According to r2SCAN with HSE06 band edges, the 4H-SiC(000-1)/Zr2Ga interface (remark: this method failed its lab check) has an n-SBH of 1.51 eV and a p-SBH of 1.63 eV.
At the r2SCAN+rVV10 with HSE06 band edges level, Fm-3m Au(100) on P-3m1 La2O2S(0001) (remark: this method failed a lab check: a barrier's change between two metals on one substrate) shows an n-SBH of 2.28 eV and a p-SBH of 1.81 eV.
According to r2SCAN with HSE06 band edges, the AlP(001)/NiSi interface (remark: this method failed a lab check: a barrier's change between two contacts on one III–V crystal; this method failed a lab check: a barrier's change between two nitrides or other such compounds on Si or Ge) has an n-SBH of 0.66 eV and a p-SBH of 1.60 eV.
According to r2SCAN+rVV10 with HSE06 band edges, P213 PtAl(100) on a R-3 MgTiO3(10-14) substrate (remark: this method failed a lab check: a barrier's change between two metals on one substrate) has an n-SBH of 0.81 eV and a p-SBH of 4.46 eV.
At the r2SCAN+rVV10 with HSE06 band edges level, Fm-3m Au(110) on P42/mnm RuIn3(101) (remark: this method failed a lab check: a barrier's change between two metals on one substrate) shows an n-SBH of 0.357 eV and a p-SBH of 0.202 eV.
According to r2SCAN with HSE06 band edges, the 6H-SiC(000-1)/Au3Cu interface (remark: this method failed its lab check) has an n-SBH of 1.29 eV and a p-SBH of 1.62 eV.
At the r2SCAN+rVV10 with HSE06 band edges level, P63/mmc Ti3AlC2(0001) on a P63/mmc MoS2(0001) substrate (remark: this method failed a lab check: a barrier's change between two metals on one substrate) shows an n-SBH of 0.515 eV and a p-SBH of 0.931 eV.
According to r2SCAN with hybrid band edges, a film of Sr0.7Y0.3O1.15 on Ge (remark: a learned potential made the glass; this method failed its lab check) has a conduction-band edge of the insulator above that of the semiconductor of 2.061 eV and a valence-band edge of the semiconductor above that of the insulator of 1.992 eV.